Simulation summary

r2SCAN shifted to the HSE06 gap predicts that rhombohedral LiCa<sub>3</sub>SbO<sub>6</sub> in #167 has a refractive index at 589 nm (across c) of 1.84 and a refractive index at 589 nm (along c) of 1.83.
r2SCAN+rVV10 gives triclinic C<sub>15</sub>H<sub>12</sub>N<sub>4</sub>O in #2 a hole mass (at 17° from b) of 5.5 m_e, a hole mass (at 9° from a) of 9.8 m_e and a hole mass (at 5° from the normal to the ab plane) of 25 m_e.
r2SCAN with HSE06 band edges predicts that a V<sub>O</sub> center in orthorhombic LaOS in #64 has a transition level above valence band (+2/0) of 0.27 eV and a transition level below conduction band (+2/0) of 2.23 eV.
HSE06+SOC predicts that rutile platinum(IV) oxide in #136 has a mean electron effective mass of 0.34 electron masses.
r2SCAN with HSE06 band edges gives a F<sub>Se</sub> center in monoclinic Ag<sub>2</sub>B<sub>2</sub>SeS<sub>3</sub> in #5 a zero phonon line (hole capture at charge 0) of 1.46 eV, a relaxation energy (hole capture at charge 0) of 0.52 eV, a mean phonon energy (hole capture at charge 0) of 32 meV, a classical barrier to nonradiative capture (hole capture at charge 0) of 0.41 eV, an emission peak if radiative (hole capture at charge 0) of 0.93 eV and an emission width at 300 K (hole capture at charge 0) of 0.41 eV.
r2SCAN predicts that orthorhombic Ba<sub>4</sub>PtGa<sub>3</sub> in #25 has a resistivity at 300 K (a) of 130 μΩ cm, a resistivity at 300 K (b) of 240 μΩ cm and a resistivity at 300 K (c) of 490 μΩ cm.
r2SCAN+U predicts that triclinic K<sub>2</sub>MgPu<sub>3</sub>O<sub>12</sub> in #2 has a magnetisation of 0.076 T.
r2SCAN+rVV10 predicts that orthorhombic Tl<sub>4</sub>SeI<sub>2</sub> in #55 has an energy above hull of 58 meV/atom, a cohesive energy of 2.70 eV/atom, a density of 7.20 g/cm³ and a formation energy with spin-orbit coupling of -0.474 eV/atom.